Computed values

Task: estimate the r2SCAN shifted to the HSE06 gap result for BiGaPt₂Ti₂ (space group I4̄2d).
Answer: n∞ 4.35, electronic part of the relative permittivity (εel) 18.9, n(589 nm) 6.69, long-wavelength Δn 0.005, Δn(589 nm) 0.394 and absorption threshold for vertical transitions at α = 1 μm⁻¹ 1.56 eV

Q: What does r2SCAN+rVV10 shifted to the HSE06 gap give for C₁₄H₁₁DyN₂O₁₁ (space group P1̄)?
A: The n∞ is 1.80, the electronic part of the relative permittivity (εel) is 3.23, the n(589 nm) is 1.85, the long-wavelength Δn is 0.410, the Δn(589 nm) is 0.469 and the Abbe number (νd) is 18.

Task: estimate the r2SCAN+U shifted to the HSE06 gap result for Mn₂MgCuBa₂F₁₄ (space group P1̄).
Answer: n∞ 1.55, electronic part of the relative permittivity (εel) 2.41, n(589 nm) 1.57, long-wavelength Δn 0.041, Δn(589 nm) 0.041 and Abbe number (νd) 45

Q: What does r2SCAN shifted to the HSE06 gap give for K₂CsAsF₆ (space group P2₁/c)?
A: The n∞ is 1.54, the electronic part of the relative permittivity (εel) is 2.38, the n(589 nm) is 1.56, the long-wavelength Δn is 0.005, the Δn(589 nm) is 0.006 and the Abbe number (νd) is 40.

Q: What does r2SCAN+rVV10 shifted to the HSE06 gap give for AlNSCl₃ (space group P2₁/c)?
A: The n∞ is 1.83, the electronic part of the relative permittivity (εel) is 3.36, the n(589 nm) is 1.90, the long-wavelength Δn is 0.231, the Δn(589 nm) is 0.293 and the Abbe number (νd) is 15.

Task: estimate the r2SCAN+U shifted to the HSE06 gap result for MoCr₂SiO₆ (space group P1).
Answer: n∞ 2.18, electronic part of the relative permittivity (εel) 4.77, n(589 nm) 2.30, long-wavelength Δn 0.065, Δn(589 nm) 0.141 and absorption threshold for vertical transitions at α = 1 μm⁻¹ 2.47 eV

Q: What does r2SCAN shifted to the HSE06 gap give for K3Ta(O2)4 (space group I-42m)?
A: The n∞ is 1.67, the electronic part of the relative permittivity (εel) is 2.78, the n(589 nm) is 1.68, the long-wavelength Δn is 0.105, the Δn(589 nm) is 0.109 and the Abbe number (νd) is 55.

Q: What does r2SCAN shifted to the HSE06 gap + spin-orbit coupling give for K2YbI4 (space group I4/mmm)?
A: The n∞ is 1.75, the electronic part of the relative permittivity (εel) is 3.07, the n(589 nm) is 1.82, the long-wavelength Δn is 0.037, the Δn(589 nm) is 0.078 and the absorption threshold for vertical transitions at α = 1 μm⁻¹ is 2.52 eV.

Task: estimate the r2SCAN+rVV10 shifted to the HSE06 gap result for ULi₂K₂Te₄ (space group C2/m).
Answer: n∞ 2.35, electronic part of the relative permittivity (εel) 5.54, n(589 nm) 2.66, long-wavelength Δn 0.103, Δn(589 nm) 0.215 and absorption threshold for vertical transitions at α = 1 μm⁻¹ 2.09 eV

Q: What does r2SCAN+rVV10 shifted to the HSE06 gap give for C₁₃H₂₄OS₂ (space group P2₁)?
A: The n∞ is 1.68, the electronic part of the relative permittivity (εel) is 2.84, the n(589 nm) is 1.70, the long-wavelength Δn is 0.027, the Δn(589 nm) is 0.030 and the Abbe number (νd) is 51.

Task: estimate the r2SCAN shifted to the HSE06 gap result for Na₄K₂Ge₂O₇ (space group P2₁).
Answer: n∞ 1.59, electronic part of the relative permittivity (εel) 2.54, n(589 nm) 1.61, long-wavelength Δn 0.008, Δn(589 nm) 0.008 and Abbe number (νd) 42

Q: What does r2SCAN shifted to the HSE06 gap give for Ca₅Ge₂P₆ (space group Pbam)?
A: The n∞ is 3.20, the electronic part of the relative permittivity (εel) is 10.3, the n(589 nm) is 3.52, the long-wavelength Δn is 0.373, the Δn(589 nm) is 0.227 and the absorption threshold for vertical transitions at α = 1 μm⁻¹ is 0.83 eV.

Task: estimate the r2SCAN shifted to the HSE06 gap result for La2Cu2O2TeSe (space group P4mm).
Answer: n∞ 2.66, electronic part of the relative permittivity (εel) 7.07, n(589 nm) 2.89, long-wavelength Δn 0.082, Δn(589 nm) 0.137 and absorption threshold for vertical transitions at α = 1 μm⁻¹ 2.50 eV

Q: What does r2SCAN+rVV10 shifted to the HSE06 gap give for CdI2-type platinum dioxide?
A: The n∞ is 2.69, the electronic part of the relative permittivity (εel) is 7.22, the n(589 nm) is 2.84, the long-wavelength Δn is 0.652, the Δn(589 nm) is 0.743 and the Abbe number (νd) is 14.

Task: estimate the r2SCAN shifted to the HSE06 gap result for Ta₂CdRa₃O₉ (space group P3̄m1).
Answer: n∞ 2.06, electronic part of the relative permittivity (εel) 4.23, n(589 nm) 2.10, long-wavelength Δn 0.016, Δn(589 nm) 0.017 and Abbe number (νd) 37

Task: estimate the r2SCAN+rVV10 shifted to the HSE06 gap result for Y₂ErRb₃S₆ (space group C2/m).
Answer: n∞ 2.14, electronic part of the relative permittivity (εel) 4.57, n(589 nm) 2.23, long-wavelength Δn 0.078, Δn(589 nm) 0.098 and Abbe number (νd) 16

Task: estimate the r2SCAN shifted to the HSE06 gap result for SrAg(SeO3)2 (space group C2/c).
Answer: n∞ 1.96, electronic part of the relative permittivity (εel) 3.82, n(589 nm) 2.24, long-wavelength Δn 0.395, Δn(589 nm) 0.988 and absorption threshold for vertical transitions at α = 1 μm⁻¹ 2.28 eV

Q: What does r2SCAN shifted to the HSE06 gap give for NpBa₂O₃N (space group Immm)?
A: The n∞ is 2.13, the electronic part of the relative permittivity (εel) is 4.52, the n(589 nm) is 2.19, the long-wavelength Δn is 0.274, the Δn(589 nm) is 0.308 and the Abbe number (νd) is 23.

Q: What does r2SCAN shifted to the HSE06 gap give for Pu₃PtK₂O₁₂ (space group P1)?
A: The n∞ is 2.24, the electronic part of the relative permittivity (εel) is 5.02, the n(589 nm) is 2.52, the long-wavelength Δn is 0.294, the Δn(589 nm) is 0.500 and the absorption threshold for vertical transitions at α = 1 μm⁻¹ is 2.26 eV.

Q: What does r2SCAN shifted to the HSE06 gap give for Ca4LaO(BO3)3 (space group Cm)?
A: The n∞ is 1.72, the electronic part of the relative permittivity (εel) is 2.95, the n(589 nm) is 1.74, the long-wavelength Δn is 0.029, the Δn(589 nm) is 0.030 and the Abbe number (νd) is 56.

Task: estimate the r2SCAN+U shifted to the HSE06 gap result for YNMO (space group P2₁/c).
Answer: n∞ 2.28, electronic part of the relative permittivity (εel) 5.21, n(589 nm) 2.41, long-wavelength Δn 0.046, Δn(589 nm) 0.059 and Abbe number (νd) 12

Q: What does r2SCAN+U shifted to the HSE06 gap give for BaBi₂CoO₁₀P₂ (space group P2₁/c)?
A: The n∞ is 1.94, the electronic part of the relative permittivity (εel) is 3.77, the n(589 nm) is 1.98, the long-wavelength Δn is 0.061, the Δn(589 nm) is 0.070 and the Abbe number (νd) is 33.

Task: estimate the r2SCAN+U shifted to the HSE06 gap result for Cr₂PdAg₂O₆ (space group C2/m).
Answer: n∞ 2.40, electronic part of the relative permittivity (εel) 5.75, n(589 nm) 2.58, long-wavelength Δn 0.192, Δn(589 nm) 0.253 and absorption threshold for vertical transitions at α = 1 μm⁻¹ 2.80 eV

Task: estimate the r2SCAN shifted to the HSE06 gap result for Pb2MoO5 (space group C2/m).
Answer: n∞ 2.14, electronic part of the relative permittivity (εel) 4.59, n(589 nm) 2.21, long-wavelength Δn 0.089, Δn(589 nm) 0.102 and Abbe number (νd) 22
Measurements on it find a refractive index of 2.226 (mean index).